First-principles data

formula, symmetry, method, result
gallium bismuthide (GaBi), "Pnnm, No. 58", r2SCAN+rVV10, unit cell volume (Z = 4) 244.6 Å³
HgVO3 (mercury vanadium oxide), "P-1, No. 2", r2SCAN+rVV10, unit cell volume (Z = 2) 140.3 Å³
intermetallic Sr3LaNi8, "R3m, No. 160", r²SCAN, unit cell volume (hexagonal axes) 594.0 Å³; number of atoms in the cell 36
LaPdSi, I41md, r2SCAN+D3(BJ)-ATM, conventional cell volume 266.0 Å³; number of atoms in the cell 12; volume per atom 22.16 Å³
ScZrSnC (scandium zirconium tin carbide), "P-6m2, No. 187", GGA-PBEsol, cell volume V 141.1 Å³; number of atoms in the cell 8
Al4As3P, "P-43m, No. 215", GGA-PBE, cell volume V 182.7 Å³; number of formula units Z 1
AlIn3N4 (aluminum indium nitride), "Cm, No. 8", GFN1-xTB (tight binding), unit cell volume 257.2 Å³; number of atoms in the cell 16; volume per atom 16.07 Å³
intermetallic TiSn, "I4/mmm, No. 139", r²SCAN, cell volume V 172.6 Å³; number of atoms in the cell 8
MgTaRh2, P4/mmm, PBEsol+SOC, cell volume V 61.51 Å³; number of formula units Z 1
KLaSi4 (potassium lanthanum silicide), "Pmmm, No. 47", GGA-PBEsol, volume of the unit cell (Z = 1) 146.3 Å³
Sn4PbGeSi2, "I-4, No. 82", PET-OMat-S (machine-learned potential), cell volume V 498.9 Å³; number of atoms in the cell 16
Rb2TiSe3 (rubidium titanium selenide), "Cmcm, No. 63", r2SCAN+rVV10, cell volume V (Z = 4) 754.6 Å³
MnTiO4 (manganese titanium oxide), "I41md, No. 109", r2SCAN+U, unit-cell volume 237.1 Å³; number of atoms in the cell 24
Co2NiSi6 (cobalt nickel silicide), "Immm, No. 71", GGA-PBE, unit cell volume 232.5 Å³; number of formula units Z 2
Ca3Ga2N4, I41/acd, r²SCAN, conventional cell volume (144 atoms) 1984 Å³
NaSnP, P4/nmm, GGA-PBEsol, volume of the conventional unit cell (6 atoms) 157.5 Å³
intermetallic Ba4MgZn3Al2, "Cm, No. 8", GGA-PBEsol, cell volume 593.1 Å³; number of formula units Z 2; volume per atom 29.65 Å³
Mg5TeSe4, R3m, HSE06+D3, cell volume V (hexagonal axes) 613.2 Å³; number of atoms in the cell 30; volume per atom 20.44 Å³
Ag2EuSiSe4, "I222, No. 23", r2SCAN+rVV10, cell volume V (Z = 2) 385.8 Å³; volume per atom 24.11 Å³
Al3Nb3N8, Pm, rev-vdW-DF2, volume of the conventional unit cell 189.4 Å³; number of formula units Z 1; volume per atom 13.53 Å³
Sr4Ta2S9 (strontium tantalum sulfide), "P2/c, No. 13", r²SCAN, unit-cell volume (30 atoms) 750.9 Å³
IrPdO2, R-3m, HSE, unit cell volume (hexagonal axes) 149.1 Å³; number of formula units Z 3; volume per atom 12.42 Å³
MnGa2S4, I-42m, r²SCAN, volume of the conventional unit cell (Z = 2) 302.8 Å³
NbMo3WAl, Cm, PET-OMat-S (machine-learned potential), conventional cell volume 194.3 Å³; number of atoms in the cell 12; volume per atom 16.19 Å³